Computed values

1. AuRhTi6 (Pm-3): r²SCAN log moment slope with log volume 1.82, hydrostatic bulk modulus 150 GPa
2. Rh2EuAs2 (I4/mmm): r²SCAN log moment slope with log volume 0.01, hydrostatic bulk modulus 79.8 GPa
3. In2Hf6N (P-3m1): r²SCAN log moment slope with log volume 0.21, hydrostatic bulk modulus 128 GPa
4. Ba6GeP2 (C2/m): r²SCAN+rVV10 log moment slope with log volume -0.21, hydrostatic bulk modulus 20.6 GPa
5. RuNiSr2O6 (Fm-3m): r²SCAN+U log moment slope with log volume 0.01, hydrostatic bulk modulus 154 GPa
6. HoCoGe (Pnma): r²SCAN (remark: 4f moments left out) log moment slope with log volume 3.19, hydrostatic bulk modulus 86.2 GPa
7. IrNi2Hf (P4/mmm): r²SCAN log moment slope with log volume 5.79, hydrostatic bulk modulus 220 GPa
8. ZnAc3Ge (C2/m): r²SCAN log moment slope with log volume 1.72, hydrostatic bulk modulus 37.5 GPa
9. Ga2CuRh4Co (P4/mmm): r²SCAN log moment slope with log volume 0.62, hydrostatic bulk modulus 217 GPa
10. Ni3Fe4 (I4/mmm): r²SCAN log moment slope with log volume 0.48, hydrostatic bulk modulus 187 GPa
11. Ti9ZnIn2 (P4/mmm): r²SCAN log moment slope with log volume 0.72, hydrostatic bulk modulus 102 GPa
12. AlFeCrV (F-43m): r²SCAN log moment slope with log volume 2.18, hydrostatic bulk modulus 162 GPa
13. Sc7Sb (Fm-3m): r²SCAN log moment slope with log volume 0.25, hydrostatic bulk modulus 60.5 GPa
14. La2Rh4GaSb3 (P-4m2): r²SCAN log moment slope with log volume 5.47, hydrostatic bulk modulus 123 GPa
15. RuFe8S8 (Fm-3m): r²SCAN log moment slope with log volume 0.68, hydrostatic bulk modulus 86.4 GPa
16. Fe4Cr3 (I4/mmm): r²SCAN log moment slope with log volume 1.48, hydrostatic bulk modulus 120 GPa